DFT results

## ThGa3 (Pm-3m)
r2SCAN results
cell volume (Z = 1): 85.44 Å³
volume per atom: 21.36 Å³

## Li3NpPu2S6 (C2/m)
r2SCAN results
cell volume (Z = 2): 519.1 Å³

## orthorhombic zinc germanium nitride (Pna2_1)
r2SCAN results
cell volume: 181.5 Å³
number of formula units Z: 4
volume per atom: 11.35 Å³

## RhSn11O24 (Pmmm)
r2SCAN results
unit cell volume (36 atoms): 430.6 Å³
volume per atom: 11.96 Å³